Within PBEsol, the sodium titanium fluoride Na2TiF6 [No. 189] is found to have a lowest optical phonon at the zone centre (negative if imaginary) of 69.14 cm⁻¹, a mean electronic relative permittivity of 2.771, a long-wavelength refractive index (mean over directions) of 1.665 and a birefringence (extraordinary less ordinary index) of 0.147. When Na2TiF6 (P321) is measured, the refractive index is 1.412 (at 589 nm, least principal value).
Within SevenNet-l3i5 (machine-learned potential), the magnesium gallium tin nitride MgGa2SnN4 [No. 25] (-3.6% uniaxial deformation along [010], cell otherwise fixed) is found to have an energy relative to the unstrained cell of 14.36 meV/atom and a uniaxial stress, positive in tension of -10.10 GPa.
Electrons in RbTmS2 [R-3m] was studied in HSE06, where its Seebeck coefficient at 300 K (doping 1e+18 per cm³) equals -524 μV/K, its Seebeck coefficient at 300 K (doping 1e+19 per cm³) equals -327 μV/K, its Seebeck coefficient at 300 K (doping 1e+20 per cm³) equals -147 μV/K and its Seebeck coefficient at 300 K (doping 1e+21 per cm³) equals -39 μV/K.
A chemically disordered alloy of CuIn0.375B0.625S2 [No. 122] was studied in HSE06, where its calculated band gap equals 2.5 eV.
Within r²SCAN, Ba2BiSbO6 [No. 201] is found to have a field gradient Vzz (Bi) of -0.078 ×10²¹ V/m², a field gradient's asymmetry (Bi) of 0.00, a quadrupole coupling size (Bi) of 0.793 MHz, a highest NQR line (Bi) of 0.132 MHz, a field gradient Vzz (Sb) of 0.018 ×10²¹ V/m² and a field gradient's asymmetry (Sb) of 0.00.
Within HSE06, the barium strontium tungsten nitride BaSr2WN4 [No. 61] is found to have a calculated least direct gap of 3.38 eV, a calculated band gap with spin-orbit coupling of 3.38 eV and a calculated least direct gap with spin-orbit coupling of 3.38 eV.
the potassium neodymium oxide KNdO2 [No. 166] was studied in full matrix elements in PBEsol, on HSE06's bands, where its electron mobility from full matrix elements equals 35 cm²/(V s).
Within r²SCAN+rVV10 shifted to the HSE06 gap, C16H13NO5 [P-1] is found to have a refractive index at long wavelengths of 1.96, an electronic permittivity of 3.84, a refractive index at 589 nm of 2.27, a birefringence at long wavelengths of 0.623, a birefringence at 589 nm of 1.202 and an onset of direct absorption at 1 per μm of 2.36 eV.
Sc6SnAs3P2 [No. 12] was studied in r²SCAN, where its colour CIELAB (L*) equals 71, its colour CIELAB (a*) equals -1, its colour CIELAB (b*) equals 1 and its colour CIELAB (C*) equals 2.
Zn-vacancy-assisted migration of Zn-site Cd in wurtzite ZnO (q=-2) was studied in HSE06 (remark: this method missed its lab check), where its migration barrier (in all three dimensions) equals 1.13 eV.
NaVO2(IO3)2·H2O [No. 4] was studied in r²SCAN+rVV10, where its quadrupole coupling size (V) equals 5.82 MHz and its highest NQR line (V) equals 1.18 MHz.
Si substituting for Al (next to 4 P) in Al4P3As [P-4m2] (1 in 16) was studied in HSE06 (remark: doubtful: it includes the strain energy of another functional's geometry), where its substitution energy equals 2.1 eV.
triclinic CaGe2O5 was studied in r²SCAN+U, scaled to measurement, where its energy of Mn²⁺'s emission from r2SCAN+U equals 1.99 eV.
Within r²SCAN, intermetallic CaMgZn2Al [No. 119] is found to have an absorption of a small sphere in water (400 to 700 nm) of 19 μm²/μm³ and an absorption of a small sphere in water (700 to 1350 nm) of 5.4 μm²/μm³.
Within r²SCAN, MgCuAg2 [I4/mmm] (remark: metallic, and in good metals electrons carry most of the heat) is found to have a bulk over shear modulus of 3.11, a longitudinal sound speed of 4.14 km/s, a transverse sound speed of 1.97 km/s, a mean sound speed of 2.21 km/s, a Debye temperature of 261 K and a minimum lattice thermal conductivity of 0.71 W/(m K).
the indium thorium bromide In2ThBr6 [No. 15] was studied in r²SCAN+rVV10, where its energy above hull equals 0.0 meV/atom, its cohesive energy equals 3.71 eV/atom, its density equals 5.49 g/cm³ and its formation energy with spin-orbit coupling equals -1.423 eV/atom.